PBEsol run on Sc2Fe9Ga (P4/mmm) (remark: another spin order may be lower) finished: magnetic moment per formula unit = 19.82 μB
r2SCAN+U run on CrSrTlF6 (Imma, #74) finished: total magnetic moment = 3.00 μB/formula unit
HSE06 run on Pb2O3 (Pnma, #62) finished: net moment = 0.00 μB/formula unit
r2SCAN+rVV10 run on MoSn3O6 (C2/c, #15) finished: total magnetic moment = 0.00 μB per formula unit
r2SCAN+rVV10 run on CoMgSe2 (R3m, #160) finished: net magnetic moment = 0.00 μB per formula unit
r2SCAN run on TiBa3O5 (P4/nmm, #129) finished: magnetic moment = 0.00 μB per formula unit
PBEsol run on TlMoF6 (Fm-3m, #225) (remark: another spin order may be lower) finished: total magnetic moment = 1.00 μB per formula unit
r2SCAN+rVV10 run on WPtSe3 (P312, #149) finished: magnetic moment = 0.00 μB per formula unit
r2SCAN+rVV10 run on SmCeSi (I4/mmm, #139) (remark: 4f moments left out) finished: magnetic moment per formula unit = 1.11 μB
r2SCAN run on Ti2Zr2LaBa3N8 (Cm, #8) finished: magnetic moment = 0.00 μB/formula unit
PBE run on Heusler SnCo2V finished: total moment μ_tot = 3.00 μB per formula unit
PBEsol run on Sc7La8CaO24 (P-1, #2) finished: magnetic moment per formula unit = 0.00 μB
r2SCAN run on YZnSn (P63/mmc) finished: magnetic moment = 0.00 μB per formula unit
r2SCAN+rVV10 run on InCl (P4/nmm, #129) finished: total magnetic moment = 0.00 μB/formula unit
LDA run on MnFe2Co3 (P4/mmm) finished: magnetic moment = 13.24 μB/formula unit
r2SCAN run on Zn2Y4O (C2/m, #12) (remark: the magnetic order is undecided) finished: total moment μ_tot = 1.79 μB per formula unit
rev-vdW-DF2 run on RhSe2O8 (C2/m, #12) (remark: another spin order may be lower) finished: total spin moment = 0.99 μB/formula unit
PBEsol run on Be3Ni3Tb2 (Amm2, #38) (remark: 4f moments left out) finished: magnetic moment = 0.00 μB/formula unit
PBEsol run on Rh6NaGe4 (P-6m2, #187) finished: total moment μ_tot = 0.00 μB per formula unit
r2SCAN run on Zr3SrN3S2F (Amm2, #38) finished: net moment per formula unit = 0.00 μB
r2SCAN run on Al5Fe2 (P4/mmm, #123) finished: total magnetic moment per formula unit = 0.00 μB
r2SCAN run on Ga3Pt8Pr3 (C2/m, #12) (remark: 4f moments left out) finished: magnetic moment = 0.00 μB/formula unit
r2SCAN+rVV10 run on AsF5 (P6_3/mmc, #194) finished: net moment = 0.00 μB/formula unit
r2SCAN+rVV10 run on AlNaI4 (P2_1/c, #14) finished: total spin moment = 0.00 μB per formula unit
PBEsol+SOC run on CoNi2 (Cmcm) finished: magnetic moment per formula unit = 2.94 μB
LDA run on Mn2NpGe2 (I4/mmm, #139) (remark: not the ground state) finished: total magnetic moment = 6.97 μB/formula unit
revTPSS run on rhombohedral FeLaO3 (R-3c, #167) (remark: other calculations of this phase find no net moment) finished: net magnetic moment = 3.96 μB/formula unit
r2SCAN run on Ag3AsSe4 (P-43m, #215) finished: net moment = 0.00 μB/formula unit
PBEsol run on ZrPr2O2 (I4/mmm, #139) (remark: doubtful: the cells may be in different spin or electronic states, so their differences needn't come from the stated change; another spin order may be lower) finished: magnetic moment per formula unit = 6.98 μB
r2SCAN run on CoLaO3 (Imma, #74) (remark: another spin order may be lower) finished: net magnetic moment = 2.0 μB per formula unit
r2SCAN+U+rVV10 run on CuAsF5 (C2/c, #15) finished: net magnetic moment = 0.00 μB per formula unit
r2SCAN+rVV10 run on NaLaC2O6 (Pmc2_1, #26) finished: net magnetic moment = 0.00 μB per formula unit